First-principles data

MACE-MPA-0 (machine-learned potential) gives Sn4Ge6S2TeSe7 [Pm] (remark: doubtful: it relaxed to a cell whose proportions differ from the given one's by over 8%) an alloy formation enthalpy from the R3m parent compounds Sn2Ge3SSe4 and Sn2Ge3STe4 of -7.223 meV atom⁻¹.